DFT results

crystal, space group, theory, unit cell volume [Å³], number of atoms in the cell
potassium molybdate, Fd-3m, PBEsol, 969.9, 56